Simulation summary

Q: What does HSEsol give for trigonal Na2ThSb2 (P-3m1)?
A: The volume of the unit cell is 154.3 Å³ and the number of atoms in the cell is 5.

Q: What does DFT-PBEsol give for orthorhombic Zn3Hg2S4Te (Imm2)?
A: The volume of the unit cell is 463.4 Å³ and the number of formula units Z is 2.

Task: estimate the B1WC result for Pt4Ag2Se3S3 (P3m1).
Answer: volume of the unit cell 228.1 Å³ and number of formula units Z 1

Task: estimate the DFT-r2SCAN result for orthorhombic YCo2B6 (Immm).
Answer: volume of the unit cell 157.9 Å³ and number of formula units Z 2

Q: What does AM05 give for monoclinic Mg3ZnSSeTe2 (Pm)?
A: The volume of the unit cell is 225.7 Å³ and the number of formula units Z is 1.

Q: What does DFT-r2SCAN give for tetragonal Na3SrNb4O12 (P4_2mc)?
A: The volume of the unit cell is 486.0 Å³, the number of atoms in the cell is 40 and the volume per atom is 12.15 Å³.

Q: What does DFT-r2SCAN give for orthorhombic Cu2SnSeTe2 (Cmc2_1)?
A: The volume of the unit cell is 645.4 Å³ and the number of formula units Z is 4.

Q: What does DFT-PBE give for rhombohedral ScGa2AlSe6 (R3)?
A: The volume of the unit cell (hexagonal axes, Z = 3) is 679.6 Å³.

Q: What does DFT-r2SCAN give for tetragonal SrN2 (I4/mmm)?
A: The volume of the unit cell (6 atoms) is 92.52 Å³ and the volume per atom is 15.42 Å³.

Task: estimate the DFT (LDA) result for AgCuZn4 (C2/m).
Answer: volume of the unit cell (12 atoms) 155.1 Å³ and volume per atom 12.93 Å³

Q: What does DFT-r2SCAN give for tetragonal Ba5Ca (P4/mmm)?
A: The volume of the unit cell (6 atoms) is 369.3 Å³.

Q: What does DFT-PBE give for monoclinic Cu2HfTe3 (C2/m)?
A: The volume of the unit cell is 610.1 Å³, the number of formula units Z is 4 and the volume per atom is 25.42 Å³.

Q: What does DFT-PBEsol give for AuInSn (Ima2)?
A: The volume of the unit cell (12 atoms) is 268.1 Å³.

Q: What does PBEsol+D3 give for orthorhombic In2GaAs3 (Imm2)?
A: The volume of the unit cell (Z = 2) is 315.6 Å³.

Task: estimate the DFT-PBEsol result for tetragonal GePdSi (P4/nmm).
Answer: volume of the unit cell (6 atoms) 96.16 Å³ and volume per atom 16.03 Å³

Task: estimate the DFT-HSE06 result for trigonal RbInAsH (P3m1).
Answer: volume of the unit cell 106.1 Å³, number of atoms in the cell 4 and volume per atom 26.53 Å³

Task: estimate the PET-OMat-S+D3(BJ) (machine-learned potential) result for trigonal ZnCd2Se3 (P3m1).
Answer: volume of the unit cell 319.5 Å³ and number of atoms in the cell 12

Task: estimate the DFT-PBE result for hexagonal In3Al (P-6m2).
Answer: volume of the unit cell 99.31 Å³ and number of formula units Z 1

Task: estimate the DFT-r2SCAN result for Sr2IrInO6 (C2/m).
Answer: volume of the unit cell 264.3 Å³ and number of formula units Z 2

Task: estimate the DFT-r2SCAN result for trigonal BaInAlGe2 (P3m1).
Answer: volume of the unit cell 133.9 Å³ and number of formula units Z 1

Task: estimate the optB88-vdW result for cubic ReSTe (F-43m).
Answer: volume of the unit cell 1065 Å³, number of atoms in the cell 48 and volume per atom 22.19 Å³

Task: estimate the DFT-PBEsol result for Sr3PSb (Pmmn).
Answer: volume of the unit cell 332.7 Å³, number of atoms in the cell 10 and volume per atom 33.27 Å³

Task: estimate the DFT-r2SCAN result for Cu2HgSiS4 (I-42m).
Answer: volume of the unit cell 307.3 Å³ and number of formula units Z 2

Task: estimate the DFT-PBEsol result for B2 NiAl.
Answer: volume of the unit cell (Z = 1) 23.45 Å³ and volume per atom 11.73 Å³

Task: estimate the PET-OMat-S (machine-learned potential) result for rhombohedral Pb3Sn2STe4 (R3m).
Answer: volume of the unit cell (hexagonal axes) 983.8 Å³ and number of formula units Z 3

Task: estimate the DFT-HSE06 result for tetragonal MgMn2B2 (I4/mmm) (remark: doubtful: it relaxed to a cell whose proportions differ from the given one's by over 8%).
Answer: volume of the unit cell 124.3 Å³ and number of formula units Z 2

Task: estimate the revPBE+D3 result for hexagonal NbSi2.
Answer: volume of the unit cell 125.0 Å³, number of atoms in the cell 9 and volume per atom 13.89 Å³

Task: estimate the DFT-PBEsol result for orthorhombic Tl2GeClBr3 (Immm).
Answer: volume of the unit cell (Z = 2) 444.3 Å³

Q: What does DFT-r2SCAN give for orthorhombic Sr3Pd4H11 (Fmm2)?
A: The volume of the unit cell (Z = 4) is 838.8 Å³ and the volume per atom is 11.65 Å³.

Task: estimate the r2SCAN+D3(BJ) result for trigonal LuZrSbO6 (P312).
Answer: volume of the unit cell (Z = 1) 115.4 Å³ and volume per atom 12.83 Å³

Q: What does DFT-PBEsol give for monoclinic InAlPAs (Pm)?
A: The volume of the unit cell is 288.0 Å³, the number of atoms in the cell is 12 and the volume per atom is 24.00 Å³.

Task: estimate the PET-OMat-S (machine-learned potential) result for PbPtS2Se2 (Imm2).
Answer: volume of the unit cell (Z = 4) 636.1 Å³